Simulation summary

Mg-Cu-Ag compound MgCuAg (Imma, orthorhombic)
functional: WC
unit cell volume: 197.1 Å³
number of formula units Z: 4

YBr2Cl (P1, triclinic)
functional: PET-OMat-S+D3(BJ) (machine-learned potential)
unit cell volume: 264.2 Å³
number of formula units Z: 2

In2AlPSb2 (Cm, monoclinic)
functional: PET-OMAD-S (machine-learned potential)
unit cell volume (24 atoms): 698.1 Å³

cubic perovskite BaMoO3 (Pm-3m)
functional: PBEsol
unit cell volume (Z = 1): 64.44 Å³
volume per atom: 12.89 Å³

CaPbF6 (R-3)
functional: LDA
remark: doubtful: it relaxed to a cell whose proportions differ from the given one's by over 8%
unit cell volume (hexagonal axes, 24 atoms): 350.3 Å³

cadmium zinc tin oxide (CdZnSn4O10) (Amm2, orthorhombic)
functional: LDA
unit cell volume: 423.9 Å³
number of atoms in the cell: 32

titanium triselenide (P21/m, monoclinic)
functional: r2SCAN+rVV10
unit cell volume (Z = 2): 174.0 Å³

Ba3In2W2O12 (P-4m2)
functional: r²SCAN
unit cell volume (Z = 1): 272.8 Å³

indium oxide (C2/m, monoclinic)
functional: MACE-MPA-0 (machine-learned potential)
unit cell volume (Z = 4): 274.6 Å³

platinum
functional: PET-MAD-S 1.6 (machine-learned potential)
unit cell volume: 61.66 Å³
number of atoms in the cell: 4

Hf-Lu-Co compound Hf2LuCo9 (R-3m, rhombohedral)
functional: r²SCAN
unit cell volume (hexagonal axes, 36 atoms): 480.3 Å³

AuPSe2 (Pm, monoclinic)
functional: r2SCAN+D3(BJ)
unit cell volume (4 atoms): 98.12 Å³

Hf-Ag-Au compound HfAgAu3 (Amm2, orthorhombic)
functional: LDA
unit cell volume: 343.8 Å³
number of formula units Z: 4
volume per atom: 17.19 Å³

PtGeO2 (P4mm, tetragonal)
functional: rev-vdW-DF2
unit cell volume: 55.80 Å³
number of atoms in the cell: 4
volume per atom: 13.95 Å³

lanthanum gallium aluminum oxide (La2GaAlO6) (R-3, rhombohedral)
functional: HSE06
unit cell volume (hexagonal axes): 338.4 Å³
number of formula units Z: 3
volume per atom: 11.28 Å³

calcium niobium oxide (Ca4Nb6O19) (I23, cubic)
functional: r2SCAN+rVV10
unit cell volume (58 atoms): 780.1 Å³

potassium titanium sulfide (KTiS2) (P63/mmc, hexagonal)
functional: r²SCAN
unit cell volume (8 atoms): 167.5 Å³

niobium palladium platinum germanide (Nb2PdPtGe2) (Pmc21, orthorhombic)
functional: r²SCAN
unit cell volume: 191.2 Å³
number of atoms in the cell: 12
volume per atom: 15.93 Å³

Li2Zn2S3 (R-3m)
functional: HSE06+D3
unit cell volume (hexagonal axes, 21 atoms): 311.0 Å³

Pd-Au compound PdAu (R-3m, rhombohedral)
functional: PBEsol
unit cell volume (hexagonal axes, 6 atoms): 94.40 Å³

In2Al4Sb3As3 (P3m1, trigonal)
functional: LDA
unit cell volume (12 atoms): 321.8 Å³

Mn-Fe-Co compound Mn2Fe3Co2 (Cm, monoclinic)
functional: PET-OMat-S (machine-learned potential)
unit cell volume: 157.8 Å³
number of atoms in the cell: 14

magnesium hafnium hydride (MgHfH4) (P4/mmm, tetragonal)
functional: rev-vdW-DF2
unit cell volume (Z = 1): 51.48 Å³
volume per atom: 8.580 Å³

V-Pt-Zn compound V2Pt3Zn (P4/mmm, tetragonal)
functional: SOGGA11
unit cell volume: 86.94 Å³
number of atoms in the cell: 6

magnesium chromium ruthenium oxide (Mg2CrRuO6) (R3, rhombohedral)
functional: r2SCAN+U
unit cell volume (hexagonal axes, 30 atoms): 301.8 Å³
volume per atom: 10.06 Å³

ordered In0.5Ga0.5F3 (R-3, rhombohedral)
functional: r²SCAN
unit cell volume (hexagonal axes, 24 atoms): 311.8 Å³
volume per atom: 12.99 Å³

La-Zn-Ga compound LaZnGa3 (I4mm, tetragonal)
functional: rVV10
unit cell volume (Z = 2): 207.8 Å³

manganese molybdate (P4/nbm, tetragonal)
functional: r²SCAN
remark: not the ground state
unit cell volume: 133.5 Å³
number of atoms in the cell: 12

titanium zirconium molybdenum carbide (Ti6ZrMoC4) (R3m, rhombohedral)
functional: SOGGA
unit cell volume (hexagonal axes, Z = 3): 474.1 Å³

Cs4K3RbHg4Te4 (P222, orthorhombic)
functional: PBEsol
unit cell volume (16 atoms): 624.9 Å³
volume per atom: 39.06 Å³

RbK2FeO3 (C2/m)
functional: PBE+U
unit cell volume: 549.9 Å³
number of atoms in the cell: 28
volume per atom: 19.64 Å³

lead bismuth selenide (Pb3Bi2Se6) (R-3m, rhombohedral)
functional: rVV10
unit cell volume (hexagonal axes): 995.4 Å³
number of atoms in the cell: 33